Computed values

r²SCAN+rVV10 predicts that cubic YZn(111) on trigonal nickel ditelluride (0001) has an interface separation energy of 2.19 J m⁻², a shortest distance across the interface of 2.66 Å and a ΔΦ (YZn relative to NiTe2) of -2.06 eV.
r²SCAN+rVV10 gives hexagonal palladium monotelluride (10-10) on hexagonal BaAgP(10-10) (remark: this method failed a lab check: work of separation) an interface separation energy of 0.99 J m⁻².